According to r2SCAN+SOC, electrons in FeSi-type ruthenium monosilicide in #198 (remark: The undoped crystal's own electrons and holes change the coefficient by 10 μV/K or more up to 10¹⁹ per cm³ at 300 K, up to 10²¹ at 600 K and up to 10²¹ at 900 K, and the second set's often at heavier doping and lower temperature too. Those values hang on the gap, and on giving electrons and holes the same relaxation time. HSE06 gives these bands a gap of 0.64 eV) has a Seebeck coefficient S at T = 300 K and doping concentration 1e+18 cm⁻³ of -148 uV/K, a Seebeck coefficient S at T = 300 K and doping concentration 1e+19 cm⁻³ of -351 uV/K, a Seebeck coefficient S at T = 300 K and doping concentration 1e+20 cm⁻³ of -382 uV/K and a Seebeck coefficient S at T = 300 K and doping concentration 1e+21 cm⁻³ of -192 uV/K.

According to DFT-PBEsol, ordered Zr0.5Ti0.5GeO4 in #71 (at 5 GPa) (remark: without LO-TO splitting) has a maximum zone-center phonon frequency (no LO-TO splitting) of 833 1/cm.

At the DFT-r2SCAN level, NaMg4Os2H13 (sodium magnesium osmium hydride) in #194 shows a theoretical band gap of 3.68 eV.

According to HSE06+SOC, electrons in cubic double perovskite Sr2AlSbO6 has a Seebeck coefficient S at T = 300 K and doping concentration 1e+18 cm⁻³ of -347 uV/K, a Seebeck coefficient S at T = 300 K and doping concentration 1e+19 cm⁻³ of -163 uV/K and a Seebeck coefficient S at T = 300 K and doping concentration 1e+20 cm⁻³ of -46 uV/K.

At the r2SCAN's bands fitted to HSE06's (with spin-orbit coupling) level, Sr3B2N4 in #221 shows an Eg of the adopted band structure in HSE06 with spin-orbit interaction of 3.06 eV.

At the DFT-r2SCAN level, a (101) slab of Ho3AlC3 (holmium aluminum carbide) in #51 shows a surface energy σ of 1.37 J/m².

According to DFT-r2SCAN, MnNbVSe4 (manganese niobium vanadium selenide) in #8 has a Nb quadrupolar coupling magnitude of 44.4 MHz, a maximum niobium nuclear quadrupole resonance (NQR) frequency of 6.84 MHz, an EFG tensor eigenvalue Vzz for V of 2.29 ×10²¹ V/m², an EFG asymmetry (V) of 0.72, a V quadrupolar coupling magnitude of 2.88 MHz and a maximum vanadium nuclear quadrupole resonance (NQR) frequency of 0.583 MHz.

At the DFT-r2SCAN level, Mn6FeZnN2 (manganese iron zinc nitride) in #123 shows a worst-axis ρ0λ of 52.7 ×10⁻¹⁶ Ω m².

According to r2SCAN+U, Fe3V(PO4)6 in #146 has a worst-axis ρ0λ of 284 ×10⁻¹⁶ Ω m² and a transport spin polarisation of -100 %.

According to r2SCAN+rVV10 shifted to the HSE06 gap, RbCl5 in Cm has a direct-transition absorption onset at α = 1 × 10⁴ cm⁻¹ of 3.88 eV, a theoretical absorption onset relative to the band gap of 0.28 eV, a direct-transition absorption onset at α = 10 × 10⁴ cm⁻¹ of 4.24 eV, an α at 589 nm (direct transitions only) of 0.00 per μm and a η_max of an ideal 0.5 μm thick solar cell (direct transitions only) of 0.2 %.

At the Eliashberg theory (on r2SCAN's linear response, with PBEsol's spin-orbit correction) level, LuB (lutetium boride) in #166 (spin-orbit: if heavy) shows a ξ0 (clean limit, r2SCAN + any SOC correction) of 1074 nm and an electron–phonon coupling constant times mean square phonon energy (r2SCAN, including any spin–orbit correction) of 599 meV².

At the r2SCAN+rVV10 level, CuAlSe2(110) covered by AlGaAs2(100) [zincblende (110)] shows a work of separation of 1.55 J/m², a shortest distance across the interface of 2.33 Å and an interfacial dipole of -0.05 eV.

At the DD-RSH-CAM level, a Cu interstitial in K3P6N11 in #213 shows a (+/-) transition level above the valence band of 5.41 eV.

According to HSE06+SOC, TeSe2 in #166 has a carrier concentration n = p in the undoped material at 300 K of 4.8e+16 per cm³, a carrier concentration n = p in the undoped material at 600 K of 1.9e+18 per cm³ and a carrier concentration n = p in the undoped material at 900 K of 9.3e+18 per cm³.

According to r2SCAN+U, Na5CoO2(CO3) in P2 has a mean Na Bader volume of 9.6 Å3, a mean Co Bader volume of 35.1 Å3, a mean C Bader volume of 3.5 Å3 and a mean O Bader volume of 18.3 Å3.

At the an optimally tuned hybrid (PBE-based) level, Sc6Si10O29 in P-1 shows a theoretical direct–fundamental bandgap difference (optimally tuned hybrid functional) of 0.22 eV, a tuned SR EXX fraction of 33.4 % and a ⟨r²⟩ − ⟨r⟩² of the Wannier function used for tuning of 0.92 Å².

According to HSE06, with r2SCAN's spin-orbit correction, AgZn2GaS4 in I-4 (light: lamp, lifetime: 1, gap: HSE06, bands: semilocal) has a theoretical absorber band gap in the cell of 2.48 eV.

At the SevenNet-0 (machine-learned potential) level, the Ru-Pt compound RuPt2 in #164 shows a lowest zone-centre optic mode frequency (negative when imaginary) of 49.72 1/cm.

According to DFT-r2SCAN, Sr2YBiSe5 (strontium yttrium bismuth selenide) in #12 has a volume per atom of 31.5 Å^3/atom.

At the DFT-r2SCAN level, the Ba-Pt-Cu compound Ba6PtCu in #148 shows a d(log moment)/d(log volume) of -0.15 and a bulk modulus −V(∂P/∂V) of 12.4 GPa.

According to CHGNet 0.3.0 (machine-learned potential), ordered Rb0.5K0.5CO in #63 (-1.5% uniaxial strain along [010]) has a volume per atom of 17.6 Å^3/atom.

At the DFT-PBEsol level, ordered Cd0.25Hg0.75Te in #215 shows a volume per atom of 34.4 Å^3/atom.

At the DFT-r2SCAN level, the Nb-Mn compound Nb8Mn in #139 shows a modulus of rigidity of 36.9 GPa, an E-modulus of 102 GPa, a Poisson ratio (ν) of 0.39, a density of 8.40 g/cm^3, a bulk modulus −V(∂P/∂V) of 150 GPa and a universal elastic anisotropy (AU) of 0.80.

According to B3LYP, ferroelectric tin hypothiodiphosphate (on the r2SCAN structure) (remark: it relaxed far from the starting structure) has a theoretical band gap of 3.31 eV.

According to r2SCAN+U+rVV10 shifted to the HSE06 gap, FeUI6 (iron uranium iodide) in #12 has a refractive index at 589 nm for light polarized at 22° to b of 2.15, a refractive index for 589 nm light polarised at an angle of 23° to the a-axis of 2.16 and an index of refraction at 589 nm almost perpendicular to the ab-plane of 2.31.

At the r2SCAN+rVV10 level, a random alloy of Bi1.917V0.083Te3 in #166 shows a formation enthalpy of -0.27 eV per atom.

According to DFT-r2SCAN, Ba4ZrO6 (barium zirconium oxide) in #167 (at 300 K) has a frequency at 50% cumulative lattice thermal conductivity of 46 1/cm and a frequency at 90% cumulative lattice thermal conductivity of 200 1/cm.

According to DFT-r2SCAN, Pt3AuAs8 (platinum gold arsenide) in #148 has a formation enthalpy of -0.44 eV per atom.

According to DFT-r2SCAN, the Ni-Pt compound Ni2Pt in #12 has a d(log moment)/d(log volume) of 0.82 and a bulk modulus −V(∂P/∂V) of 225 GPa.

At the DFT-r2SCAN level, the Au-In-Sn compound Au4In2Sn in #166 shows an interband imaginary permittivity ε″ at 0.5 eV of 186, an interband imaginary permittivity ε″ at 0.75 eV of 93, an interband imaginary permittivity ε″ at 1 eV of 58, an interband imaginary permittivity ε″ at 1.25 eV of 36, an interband imaginary permittivity ε″ at 1.5 eV of 33 and an interband imaginary permittivity ε″ at 2 eV of 15.

At the DFT-r2SCAN level, SnPbGe4 (tin lead germanide) in #44 (remark: without LO-TO splitting) shows a maximum zone-center phonon frequency (no LO-TO splitting) of 271 1/cm.

According to r2SCAN with HSE06 band edges, Mg substituting for Al in ordered Ga0.25Al0.75N in #8 (site 2a at 0.75 0 0.08, in the growth that favours it most) (remark: further charges may be stable) has a formation energy (EF = Eg/2) of 0.55 eV.